DFT results

When Tb2Cu2In (P4/mbm, No. 127) is calculated with r2SCAN, the interband ε2 (0.5 eV) is 58, the interband ε2 (0.75 eV) is 33, the interband ε2 (1 eV) is 38, the interband ε2 (1.25 eV) is 27, the interband ε2 (1.5 eV) is 19 and the interband ε2 (2 eV) is 15.
We ran r2SCAN on Cu2PtSe4 (Imma, No. 74) and found that its interband ε2 (0.5 eV) is 30, its interband ε2 (0.75 eV) is 29, its interband ε2 (1 eV) is 17, its interband ε2 (1.25 eV) is 14, its interband ε2 (1.5 eV) is 14 and its interband ε2 (2 eV) is 16.
When Ba7Sn3N2 (Cmmm) is calculated with r2SCAN, the interband ε2 (0.5 eV) is 7.7, the interband ε2 (0.75 eV) is 8.4, the interband ε2 (1 eV) is 8.3, the interband ε2 (1.25 eV) is 13, the interband ε2 (1.5 eV) is 15 and the interband ε2 (2 eV) is 12.
When Rh2HfIn (I4/mmm, No. 139) is calculated with r2SCAN, the interband ε2 (0.5 eV) is 17, the interband ε2 (0.75 eV) is 14, the interband ε2 (1 eV) is 16, the interband ε2 (1.25 eV) is 18, the interband ε2 (1.5 eV) is 17 and the interband ε2 (2 eV) is 19.